Calculated properties

r²SCAN+D3(BJ) gives Ag2SnCl6 in R-3 (-3% biaxial strain in the (0001) plane, other dimensions held) (remark: doubtful) a largest Cl–ligand distance in the first coordination shell of 2.976 Å.
r²SCAN+rVV10 and r²SCAN gives GaBi3S6 in Cmc21 a peak center of the strongest Raman line of 196 cm-1, an area percentage of the strongest Raman peak of 14, a scattering efficiency per unit path length and solid angle of the strongest Raman peak of 1800 ×10⁻⁹ per cm per sr, a Raman efficiency summed over all modes of 13000 ×10⁻⁹ per cm per sr and an orientationally averaged clamped-ion permittivity of 11.01.
DFT (PBEsol) predicts that neutral antisite Hf on the Ni sublattice (HfNi) in Ni4HfSi2 in P42/mnm (28 atoms per supercell, pure elements as reference) has a ΔEf of 1.10 eV.
DFT (r2SCAN) gives In3Pt4Y2Ge in P-4m2 (remark: metallic, and in good metals electrons carry most of the heat) a bulk/shear modulus ratio of 3.74, a vl of 3.83 km/s, a S-wave velocity VS of 1.70 km/s, a mean sound velocity vm of 1.92 km/s, a Debye temp. of 208 K and an amorphous limit of the lattice thermal conductivity of 0.53 W/(m·K).
DFT (PBEsol) gives SnZnF6 in R-3 a volume of 11.3 Å3/atom.
r²SCAN+rVV10 with HSE06 band edges gives a Ta-site vacancy (VTa) in TaCu2AgSe4 in P-42m an ε(3−/2−) − Ev of 2.09 eV and an Ec − ε(3−/2−) of 0.22 eV.
r²SCAN+SOC predicts that the (100) facet of AgFrS in Cmcm (10.7 Å thick) (remark: doubtful: it includes the strain energy of another functional's geometry) has a surface energy of 0.17 J m⁻².
a thermal average over PBEsol's bands (fitted to HSE06's) predicts that rhombohedral SnCdO3 (carriers: holes) has a hole conductivity effective mass (HSE06 bands) of 3.509 mₑ.
M06-2X gives Li5InO4 in P2/m a calculated lowest direct bandgap of 8.626 eV.
DFT (r2SCAN) predicts that InIrY2C in P4/mmm has a real dielectric function ε1(633 nm) of 0.01 and an imaginary part of the dielectric function at 633 nm of 16.
r²SCAN+rVV10 predicts that ScK2CsCl6 in R3 has a Cs 5p orbital occupancy per atom of 6.0, a VBM-referenced center of mass of the occupied Cs 5p partial DOS of -5.93 eV, a K 3p orbital occupancy per atom of 6.0, a VBM-referenced center of mass of the occupied K 3p partial DOS of -11.10 eV, a Sc 3d orbital occupancy per atom of 1.5 and a Cl 3p orbital occupancy per atom of 5.6.
r²SCAN+rVV10 gives KBi(C2O4)2·5H2O in Fdd2 an electron effective mass for density of states calculations of 7.9 mₑ, a conduction-band effective DOS at room temperature of 5.6e+20 cm⁻³, an energy difference between the first and second conduction bands of 0.01 eV, a hole mass of 2.8 mₑ, a density of states effective mass of holes of 3.1 mₑ and a valence-band effective DOS at room temperature of 1.4e+20 cm⁻³.